Calculated properties

Task: estimate the r²SCAN with HSE06's shift result for melt-quenched amorphous Zr0.53La0.36Y0.11O1.77 (remark: a learned potential made the glass).
Answer: calculated Eg (Tauc) 5.124 eV and RI at 633 nm 2.129

Q: What does r²SCAN + spin-orbit coupling give for holes in warwickite-type MgScO(BO3)?
A: The thermoelectric power (TEP) at 600 K with doping of 1e+18 per cubic centimetre is 777 uV/K, the thermoelectric power (TEP) at 600 K with doping of 1e+19 per cubic centimetre is 579 uV/K, the thermoelectric power (TEP) at 600 K with doping of 1e+20 per cubic centimetre is 381 uV/K and the thermoelectric power (TEP) at 600 K with doping of 1e+21 per cubic centimetre is 188 uV/K.